Calculated properties

Compound & Symmetry & experimental value & Functional & Remark & Result \\
\hline
triclinic Mo$_{2}$Ni$_{3}$O$_{11}$Se & P$\bar{1}$, #2 & - & r2SCAN+U & - & computed minimum direct energy gap 2.79 eV \\
La4Au2O9 & Pbcn & - & DFT (r2SCAN) & - & computed minimum direct energy gap 2.43 eV; computed electronic band gap E$_{g}$ with SOC included 2.42 eV \\
monoclinic Ca$_{2}$FeNbO$_{6}$ & P2$_{1}$/c, #14 & - & hybrid DFT (HSE06) & - & computed minimum direct energy gap 3.59 eV \\
monoclinic C$_{7}$H$_{7}$BN$_{2}$O & P2$_{1}$/c, #14 & - & r2SCAN+rVV10 & - & computed minimum direct energy gap 3.05 eV \\
monoclinic Cl$_{2}$CsKO$_{8}$ & P2$_{1}$/m, #11 & - & r2SCANh & - & computed minimum direct energy gap 7.60 eV; computed electronic band gap E$_{g}$ with SOC included 7.60 eV; density ρ 2.97 g cm⁻³; energy relative to competing phases 50 meV atom⁻¹ \\
cubic Mg$_{21}$O$_{26}$Ti$_{6}$ & Fm$\bar{3}$m, #225 & - & hybrid DFT (HSE06) & - & computed minimum direct energy gap 1.28 eV \\
cubic F$_{8}$MgNa$_{6}$ & Fm$\bar{3}$m, #225 & - & hybrid DFT (HSE06) & - & computed minimum direct energy gap 8.74 eV; computed electronic band gap E$_{g}$ with SOC included 8.72 eV \\
orthorhombic CaGeMgO$_{4}$ & Pnma, #62 & - & hybrid DFT (HSE06) & - & computed minimum direct energy gap 5.56 eV; computed electronic band gap E$_{g}$ with SOC included 5.56 eV \\
monoclinic Mn$_{3}$S$_{12}$Sb$_{4}$Sm$_{2}$ & C2/m, #12 & optical gap = 1.5 eV & BLYP & 4f levels left out & computed minimum direct energy gap 0.99 eV \\
orthorhombic CsIrO$_{6}$Ta & Imma, #74 & - & hybrid DFT (HSE06) & - & computed minimum direct energy gap 1.42 eV \\
K2RuONI5 & Pnma & - & hybrid DFT (HSE06) & - & computed minimum direct energy gap 2.23 eV; computed electronic band gap E$_{g}$ with SOC included 2.02 eV; computed minimum direct band gap with spin-orbit coupling 2.08 eV \\
triclinic AgCN$_{4}$H$_{4}$ & P$\bar{1}$, #2 & - & r2SCAN+rVV10 & - & computed minimum direct energy gap 3.39 eV \\
triclinic C$_{13}$H$_{12}$CrO$_{5}$ & P$\bar{1}$, #2 & - & hybrid DFT (HSE06) & - & computed minimum direct energy gap 4.19 eV; computed electronic band gap E$_{g}$ with SOC included 4.18 eV \\
monoclinic HfO$_{6}$Se$_{2}$ & P2$_{1}$/c, #14 & - & hybrid DFT (HSE06) & - & computed minimum direct energy gap 5.69 eV; computed electronic band gap E$_{g}$ with SOC included 5.67 eV; computed minimum direct band gap with spin-orbit coupling 5.67 eV \\
monoclinic Co$_{5}$O$_{15}$Sr$_{6}$ & C2, #5 & - & hybrid DFT (HSE06) & - & computed minimum direct energy gap 2.44 eV \\
triclinic C$_{16}$H$_{36}$I$_{8}$N$_{4}$O$_{4}$Pb$_{3}$ & P$\bar{1}$, #2 & - & hybrid DFT (HSE06) & - & computed minimum direct energy gap 3.92 eV; computed electronic band gap E$_{g}$ with SOC included 3.12 eV; computed minimum direct band gap with spin-orbit coupling 3.14 eV \\